1. ScRhP (P-62m): r2SCAN cell volume (9 atoms) 135.5 Å³
2. C10H12P2O4 (P-1): rVV10 cell volume 292.0 Å³, number of atoms in the cell 28, volume per atom 10.43 Å³
3. CrV2O6 (P42/mnm): r2SCAN cell volume 174.6 Å³, number of atoms in the cell 18
4. GaAl2N3 (Amm2): PET-OMAD-S (machine-learned potential) cell volume (Z = 4) 245.2 Å³
5. ScTiHfN (P-3m1): r2SCAN cell volume (8 atoms) 128.3 Å³, volume per atom 16.04 Å³
6. AuInO2 (P4mm): PBE+D3(BJ) cell volume (4 atoms) 56.27 Å³
7. Al4PSb3 (Pmm2): MACE-MPA-0+D3(BJ) (machine-learned potential) cell volume 210.3 Å³, number of formula units Z 1
8. NiBe3 (Pmma): r2SCAN cell volume (Z = 4) 133.4 Å³
9. ordered Mg0.6Hg0.4Se (I-4m2): r2SCAN cell volume 550.7 Å³, number of atoms in the cell 20
10. ordered Tl3Te1.5S0.5 (C2/m): r2SCAN cell volume (20 atoms) 673.6 Å³
11. Ni4AlSi3 (R3): PBEsol cell volume (hexagonal axes, 24 atoms) 270.2 Å³, volume per atom 11.26 Å³
12. K2PtI6 (P4/mnc): r²SCAN+rVV10 cell volume (Z = 2) 666.0 Å³, volume per atom 37.00 Å³
13. titanium phosphide (P63/mmc): PET-MAD-S 1.6 (machine-learned potential) cell volume 124.2 Å³, number of atoms in the cell 8
14. HfFe4Pd (F-43m): LDA cell volume 294.3 Å³, number of atoms in the cell 24
15. Sn3SeTe2 (I4/mmm): WC cell volume 361.1 Å³, number of atoms in the cell 12, volume per atom 30.09 Å³
16. CoRhZrTe6 (Cm): r²SCAN+rVV10 cell volume (18 atoms) 471.4 Å³
17. LiAlSe2 (I-42d): HSE06 cell volume 370.2 Å³, number of atoms in the cell 16
18. Ge3Si (P-4m2): PBEsol cell volume 88.06 Å³, number of atoms in the cell 4, volume per atom 22.01 Å³
19. AlMoO4 (P-421m): r²SCAN+U cell volume 120.7 Å³, number of formula units Z 2
20. Zr2V6Sb9 (P4/nmm): r2SCAN cell volume 706.5 Å³, number of formula units Z 2
21. Zr2N2O (C2/m): HSE06 cell volume 279.5 Å³, number of atoms in the cell 20, volume per atom 13.98 Å³
22. Co3Cu2 (Immm): EAM (force field) cell volume 113.7 Å³, number of formula units Z 2, volume per atom 11.37 Å³
23. ordered Al0.2Ga0.8P0.8Sb0.2 (R3m): r2SCAN cell volume (hexagonal axes, 30 atoms) 657.1 Å³
24. 3R-molybdenum diselenide: PBE+D3(BJ) cell volume (hexagonal axes) 176.7 Å³, number of formula units Z 3
25. ordered In0.5Al1.5O3 (Cm): r2SCAN cell volume 210.8 Å³, number of atoms in the cell 20, volume per atom 10.54 Å³
26. LaPdAg2 (R3m): HSE06 cell volume (hexagonal axes, Z = 3) 273.4 Å³
27. RbBaRhF6 (F-43m): r2SCAN cell volume 562.0 Å³, number of formula units Z 4, volume per atom 15.61 Å³
28. platinum silicide (Pm-3m): PBEsol cell volume 28.25 Å³, number of formula units Z 1, volume per atom 14.12 Å³
29. Ca4Ag3Bi (R-3m): PBEsol cell volume (hexagonal axes, 24 atoms) 612.8 Å³
30. Ba4CaZn (P4/mmm): PET-OMat-S (machine-learned potential) cell volume 302.0 Å³, number of atoms in the cell 6
31. MgNi2(BO3)2 (Pnnm): r²SCAN+U cell volume (22 atoms) 201.1 Å³
32. Au5Cu (P4/mmm): r²SCAN+SOC cell volume 98.32 Å³, number of atoms in the cell 6